| Crystal | Symmetry | Functional | Result |
|---|---|---|---|
| Ba2CdS2I2 | #139 | r2SCAN+rVV10 | energy above hull 14 meV/atom; cohesive energy 3.94 eV/atom; density 5.08 g/cm³; formation energy with spin-orbit coupling -1.817 eV/atom |
| Y2NiRu | #123 | r2SCAN meta-GGA | log moment slope with log volume 4.71; hydrostatic bulk modulus 101 GPa |